According to DFT-r2SCAN, CsRb2Cu2Cl6 (space group C2/m) has a Curie temperature of 12 K, a mean field temperature of 50 K, a Curie Weiss temperature of 50 K and a magnon bandwidth of 107 meV.
According to r2SCAN+U, monoclinic K2VF5·H2O (space group C2/c) has a Curie temperature of 0.24 K, a mean field temperature of 0.78 K, a Curie Weiss temperature of 0.78 K, a magnon bandwidth of 0.41 meV, a spin wave stiffness of 0.26 meV Å² and an exchange stiffness of 0.00 pJ/m.
At the DFT-r2SCAN level, Cs5BaI8 (space group I-4) shows a Curie temperature of 8.2 K, a mean field temperature of 143 K and a Curie Weiss temperature of 143 K.
According to r2SCAN+U, monoclinic copper(II) bisulfate (space group P2_1/c) has a Curie temperature of 2.9 K, a mean field temperature of 4.0 K, a Curie Weiss temperature of 4.0 K, a magnon bandwidth of 4.1 meV, a spin wave stiffness of 9.8 meV Å² and an exchange stiffness of 0.03 pJ/m.
At the DFT-r2SCAN level, orthorhombic Ti6Mn5Ir (space group Immm) shows a Curie temperature of 788 K, a mean field temperature of 964 K and a Curie Weiss temperature of 962 K.
At the DFT-r2SCAN level, cubic Ba2LaPdO6 (space group Fm-3m) shows a Curie temperature of 171 K, a mean field temperature of 214 K, a Curie Weiss temperature of 214 K and a magnon bandwidth of 148 meV.
At the DFT-r2SCAN level, rhombohedral Na3NiRh3O8 (space group R-3m) shows a Curie temperature of 205 K, a mean field temperature of 308 K, a Curie Weiss temperature of -61 K and a magnon bandwidth of 357 meV.